Computed values

Crystal; Method; Remark; Result
Pt-doped Cu5Sn4 (Pt on 6/15 Cu sites); r2SCAN; -; "volume change on forming from the elements -7.20 %; heat of formation -0.328 eV/atom; energy above competing phases 0.021 eV/atom"
Au-doped AgIn2 (Au on 2/8 Ag sites); r2SCAN; -; "volume change on forming from the elements -4.12 %; heat of formation -0.0858 eV/atom; energy above competing phases 0.0250 eV/atom"
Sb-doped PdSn3 (Sb on 7/24 Sn sites); r2SCAN; it fails the test of stability; "volume change on forming from the elements -7.61 %; heat of formation -0.2427 eV/atom; energy above competing phases 0.0743 eV/atom"
Sn-doped Cu5Zn8 (Sn on 8/16 Zn sites); r2SCAN; it fails the test of stability; "volume change on forming from the elements 0.678 %; heat of formation 0.0361 eV/atom; energy above competing phases 0.11 eV/atom"
Pd3In co-doped with Ni (7 of 18 Pd sites) and Sb (2 of 6 In sites); r2SCAN; it fails the test of stability; "volume change on forming from the elements -12.54 %; heat of formation -0.2836 eV/atom; energy above competing phases 0.1022 eV/atom"
CoSn2(s); r2SCAN; -; "volume change on forming from the elements -17.82 %; heat of formation 7.44 kJ/mol; energy above competing phases 9.78 kJ/mol"
Ag3Sn co-doped with Zn (5 of 18 Ag sites) and Ga (1 of 6 Sn sites); r2SCAN; -; "volume change on forming from the elements -3.81 %; heat of formation 0.0311 eV/atom; energy above competing phases 0.0505 eV/atom"
Ag3Sn co-doped with Ni (4 of 18 Ag sites) and Pb (1 of 6 Sn sites); r2SCAN; it fails the test of stability; "volume change on forming from the elements -7.07 %; heat of formation 0.0243 eV/atom; energy above competing phases 0.11 eV/atom"
AuSn with Pd on 2 of 10 Au sites and Al on 2 of 10 Sn sites; r2SCAN; -; "volume change on forming from the elements 0.945 %; heat of formation -0.298 eV/atom; energy above competing phases 0.042 eV/atom"
Pb-doped AuSn4 (Pb on 3/16 Sn sites); r2SCAN; -; "volume change on forming from the elements 0.646 %; heat of formation -0.0674 eV/atom; energy above competing phases 0.035 eV/atom"
Al-doped Cu5Sn4 (Al on 2/12 Sn sites); r2SCAN; -; "volume change on forming from the elements -5.18 %; heat of formation -0.0534 eV/atom; energy above competing phases 0.041 eV/atom"
Pt5Al3(s); r2SCAN; -; "volume change on forming from the elements -6.42 %; heat of formation -740.8 kJ/mol; energy above competing phases -2.48 kJ/mol"
Cu10Sn3 co-doped with Pt (2 of 20 Cu sites) and Al (2 of 6 Sn sites); r2SCAN; it fails the test of stability; "volume change on forming from the elements -6.18 %; heat of formation -0.136 eV/atom; energy above competing phases 0.054 eV/atom"
AuZn co-doped with Pt (3 of 10 Au sites) and Sn (1 of 10 Zn sites); r2SCAN; it fails the test of stability; "volume change on forming from the elements -3.17 %; heat of formation -0.2932 eV/atom; energy above competing phases 0.0546 eV/atom"
Au4Al with Co on 5 of 16 Au sites and Pb on 1 of 4 Al sites; r2SCAN; it fails the test of stability; "volume change on forming from the elements 0.272 %; heat of formation -0.0423 eV/atom; energy above competing phases 0.12 eV/atom"
Pd2Al3 co-doped with Au (2 of 8 Pd sites) and In (2 of 12 Al sites); r2SCAN; -; "volume change on forming from the elements 0.52 %; heat of formation -0.6609 eV/atom; energy above competing phases 0.0501 eV/atom"
PdAl co-doped with Zn (1 of 12 Pd sites) and Sn (2 of 12 Al sites); r2SCAN; it fails the test of stability; "volume change on forming from the elements -7.52 %; heat of formation -0.7623 eV/atom; energy above competing phases 0.0681 eV/atom"
Bi-doped AuIn2 (Bi on 4/14 In sites); r2SCAN; -; "volume change on forming from the elements -0.24 %; heat of formation -0.1950 eV/atom; energy above competing phases 0.0347 eV/atom"
Pd2Al3(s); r2SCAN; -; "volume change on forming from the elements 2.44 %; heat of formation -390.5 kJ/mol; energy above competing phases -20.5 kJ/mol"
Cu9Ga4 with Ni on 11 of 36 Cu sites and Pb on 6 of 16 Ga sites; r2SCAN; it fails the test of stability; "volume change on forming from the elements -10.9 %; heat of formation -0.0418 eV/atom; energy above competing phases 0.11 eV/atom"
Ni3Sn2 co-doped with Cu (6 of 12 Ni sites) and Zn (4 of 8 Sn sites); r2SCAN; it fails the test of stability; "volume change on forming from the elements -4.60 %; heat of formation -0.115 eV/atom; energy above competing phases 0.067 eV/atom"
Au8Al3(s); r2SCAN; -; "volume change on forming from the elements -1.98 %; heat of formation -288 kJ/mol; energy above competing phases -2.1 kJ/mol"
Co-doped Fe3Sn2 (Co on 4/12 Fe sites); r2SCAN; it fails the test of stability; "volume change on forming from the elements -8.33 %; heat of formation -0.00486 eV/atom; energy above competing phases 0.088 eV/atom"
Pd-doped CuSn (Pd on 5/10 Cu sites); r2SCAN; -; "volume change on forming from the elements -4.76 %; heat of formation -0.3140 eV/atom; energy above competing phases 0.0005 eV/atom"
Co-doped AuSn (Co on 2/10 Au sites); r2SCAN; -; "volume change on forming from the elements -1.54 %; heat of formation -0.143 eV/atom; energy above competing phases 0.024 eV/atom"
NiSb(s); r2SCAN; -; "volume change on forming from the elements -18.71 %; heat of formation -49.20 kJ/mol; energy above competing phases -17.42 kJ/mol; Young's modulus 150.600 GPa; bulk modulus 124.3 GPa; shear modulus 58.0 GPa"
Pt3Sn(s); r2SCAN; -; "volume change on forming from the elements -11.19 %; heat of formation -163.84 kJ/mol; energy above competing phases -34.64 kJ/mol; Young's modulus 179.100 GPa; bulk modulus 221.6 GPa; shear modulus 65.6 GPa"
PtSn4(s); r2SCAN; -; "volume change on forming from the elements -4.62 %; heat of formation -155.0 kJ/mol; energy above competing phases -3.75 kJ/mol"
Ni13In9 co-doped with Cu (4 of 13 Ni sites) and Al (4 of 9 In sites); r2SCAN; -; "volume change on forming from the elements -10.4 %; heat of formation -0.272 eV/atom; energy above competing phases 0.076 eV/atom"
NiGa co-doped with Fe (3 of 10 Ni sites) and Bi (2 of 10 Ga sites); r2SCAN; it fails the test of stability; "volume change on forming from the elements -13.91 %; heat of formation -0.0668 eV/atom; energy above competing phases 0.2401 eV/atom"
Au2Al with In on 2 of 8 Al sites; r2SCAN; -; "volume change on forming from the elements -3.69 %; heat of formation -0.263 eV/atom; energy above competing phases 0.023 eV/atom"
Ni3Sn4 with Fe on 3 of 9 Ni sites and In on 1 of 12 Sn sites; r2SCAN; -; "volume change on forming from the elements -10.6 %; heat of formation -0.140 eV/atom; energy above competing phases 0.024 eV/atom"